DFT results

Task: estimate the r2SCAN meta-GGA result for La2Ni2Sn (Cmmm).
Answer: bulk modulus B 70 GPa

Q: What does r2SCAN meta-GGA give for Rb2Hf3OF12 (R-3m) (at 300 K)?
A: The heat-carrier mean free path (median) is 12 nm, the thermal-conductivity-weighted median phonon group velocity is 2.0 km s⁻¹ and the median heat-carrier lifetime is 5.3 ps.

Q: What does r2SCAN meta-GGA give for ZrCr5P3 (P21/m)?
A: The unscreened intraband plasma energy is 1.46 eV, the lowest of the three principal unscreened plasma energies is 0.83 eV, the lowest plasmon excitation energy is 21.15 eV, the solar absorptance at zero transmittance is 44 %, the visible light transmittance of a 10 nm film is 20 % and the bandwidth of hyperbolic dispersion is 0.00 eV.

Task: estimate the MACE-MPA-0 (machine-learned potential) result for ordered Mg0.5Zn0.5La (Fm-3m).
Answer: lowest zone-center optical phonon frequency (negative if imaginary) 82.35 cm^-1

Task: estimate the HSE06 hybrid DFT result for a random solid solution of Co0.75Ni0.25TiO3 (R-3).
Answer: theoretical E_gap 3.6 eV

Task: estimate the r2SCAN meta-GGA result for the (120) surface plane of Nb5MoBiSb (Pmm2).
Answer: γ_surf 2.0 J m⁻²

Task: estimate the vdW-DF-cx result for La3YBi4 (Cmmm) (+6.75% shear strain between [100] and [001]).
Answer: near-Fermi-level density of states (DOS, window half-width ≈ 0.2 eV) 0.148 states/eV per atom, strain energy per atom 31.26 meV/atom and stress in shear 4.334 GPa

Task: estimate the r2SCAN+U result for SrIn2NpF8 (Pmmm).
Answer: magnitude of the In quadrupole coupling constant 69.7 MHz and highest pure quadrupole resonance frequency of indium 11.4 MHz

Task: estimate the r2SCAN meta-GGA result for Ti8O13 (C2/m) (no spin).
Answer: ρ 4.34 g/cm^3, crystal binding energy relative to isolated atoms 6.75 eV/atom and density of states at the Fermi energy 0.425 per eV per atom

Task: estimate the r2SCAN meta-GGA result for Hf3Pt2Si3 (Cmcm).
Answer: E_f -1.1 eV/atom

Q: What does r2SCAN meta-GGA give for CsCuC2 (P42/mmc)?
A: The clamped-ion dielectric permittivity ε(∞) is 3.52, the ionic contribution to the dielectric constant is 3.24, the optical index n is 1.88, the birefringence δ is 0.335, the sub-gap reflectivity R is 0.093 and the clamped-ion polarisability is 12.2 Å³ per formula unit.

Q: What does r2SCAN meta-GGA give for In3SnO6 (R-3)?
A: The N_5s(E_F) of In in states/(eV·In atom) is 0.082, the N_5p(E_F) of In in states/(eV·In atom) is 0.043, the N_5s(E_F) of Sn in states/(eV·Sn atom) is 0.051, the N_5p(E_F) of Sn in states/(eV·Sn atom) is 0.026 and the N_2p(E_F) of O in states/(eV·O atom) is 0.045.

Q: What does r2SCAN meta-GGA give for Ti8Mo2Mn (C2/m)?
A: The magnitude of the Mn quadrupole coupling constant is 3.70 MHz and the highest pure quadrupole resonance frequency of manganese is 1.04 MHz.

Q: What does HSE06 hybrid DFT give for the (001) surface of Rb2WS4 (Pnma) (ending in Rb over 2 S, from the bulk band edges)?
A: The surface ionization potential is 5.5 eV.

Q: What does r2SCAN meta-GGA give for Ca2Ta2O7 (Fd-3m) (+2% biaxial strain in the (001) plane)?
A: The electron effective mass is 0.72 m0.

Q: What does r2SCAN meta-GGA give for WRu3 (I4/mmm)?
A: The unscreened intraband plasma energy is 6.93 eV, the lowest of the three principal unscreened plasma energies is 6.83 eV, the lowest plasmon excitation energy is 10.33 eV, the −ε_1/ε_2 at 633 nm is 0.44, the solar absorptance at zero transmittance is 27 % and the visible light transmittance of a 10 nm film is 11 %.

Task: estimate the r2SCAN+rVV10 result for C14H9Cl2N (P-1).
Answer: E_f 0.0 eV/atom

Q: What does r2SCAN meta-GGA give for Nb2MoO8 (P1)?
A: The highest thickness-shear piezoelectric coupling K² is 7.5 %, the maximum effective transverse piezoelectric coefficient e_31,f is 0.69 C/m2 and the (e_31,f²/ε)_max is 4.2 GPa.

Q: What does HSE06 with r2SCAN's spin-orbit shift give for the 2D heterostructure MoSeS/SbI3?
A: The theoretical E_g(SbI3) is 2.42 eV and the theoretical E_g(MoSeS) is 1.94 eV.

Q: What does r2SCAN+rVV10 give for Ba5Bi2O2 (C2/m)?
A: The G is 14.6 GPa, the modulus of elasticity in tension is 37.7 GPa, the Poisson coefficient is 0.29, the ρ is 6.13 g/cm^3, the modulus of hydrostatic compression is 29.5 GPa and the A_U is 2.8.

Task: estimate the r2SCAN meta-GGA result for Ba2Pt4ZnGa3 (P-4m2).
Answer: E_f -0.8 eV/atom

Task: estimate the r2SCAN meta-GGA result for SrSc2F8 (C2/m) (at 300 K).
Answer: third-order anharmonic force in classically sampled thermal configurations as a percent of the harmonic force 16, percentage contribution of four-phonon processes to the scattering of heat-carrying phonons 11 and percent of lattice heat conduction due to interband phonon tunneling 24

Task: estimate the OFR2 result for Zn2P2S6 (C2/m).
Answer: E_f -0.5 eV/atom

Q: What does PET-OMat-S (machine-learned potential) give for ordered Hf0.5Zr2.5PAs (Cm)?
A: The transverse sound velocity v_t of the polycrystalline aggregate is 2.482 km s⁻¹ and the Debye temperature derived from elastic moduli is 304.7 K.

Q: What does r2SCAN meta-GGA give for Ca3AgIn12 (P4/mmm)?
A: The N_3d(E_F) of Ca in states/(eV·Ca atom) is 0.41, the N_4d(E_F) of Ag in states/(eV·Ag atom) is 0.060, the N_5s(E_F) of In in states/(eV·In atom) is 0.10 and the N_5p(E_F) of In in states/(eV·In atom) is 0.34.

Q: What does HSE06 hybrid DFT give for Rb4H2O2BrCl (Pm)?
A: The theoretical minimum direct energy gap is 5.069 eV.

Task: estimate the r2SCAN with HSE06 band edges result for an As monovacancy (V(As)) in chalcopyrite BeSiAs2 (I-42d).
Answer: donor level (0/+1) above E_v 0.64 eV, donor level (0/+1) below E_c 1.02 eV, acceptor level (-1/0) above E_v 1.30 eV and acceptor level (-1/0) below E_c 0.36 eV

Q: What does DFT (PBEsol) give for Y2CuIn (P4/mmm)?
A: The lowest zone-center optical phonon frequency (negative if imaginary) is 99.87 cm^-1, the e-ph resistivity at 300 K (I ∥ ab) is 50.69 μΩ-cm, the ρ_c (phonon-limited, 300 K) is 42.75 μΩ-cm, the dimensionless electron–phonon coupling λ_el-ph is 0.454 and the average distance an electron travels between collisions at 300 K is 3.551 nm.

Q: What does r2SCAN+rVV10 shifted to the HSE06 gap give for CsBiMnSe3 (Cmcm)?
A: The theoretical absorption onset relative to the band gap is 0.10 eV, the optical absorption coefficient for vertical transitions at a wavelength of 589 nm is 4.9 per μm and the η_max of an ideal 0.5 μm thick solar cell (direct transitions only) is 28.5 %.

Q: What does r2SCAN meta-GGA give for Er2SiO4S (Cmce)?
A: The B/G is 1.87, the longitudinal sound velocity v_L is 5.74 km s⁻¹, the transverse acoustic velocity is 3.21 km s⁻¹, the average sound velocity is 3.57 km s⁻¹, the Θ_D is 442 K and the κ_ph,min is 1.2 W m⁻¹ K⁻¹.

Task: estimate the HSE06 hybrid DFT result for MgAs2Te4 (R-3m).
Answer: theoretical E_g (monolayer) 1.18 eV

Q: What does r2SCAN meta-GGA give for Bi in dilute solid solution in Zr3Te (I-4) (remark: it replaces Te)?
A: The E_sol at the solubility limit is 0.00 eV and the volume change of the host lattice is 4.4 Å³ per solute atom.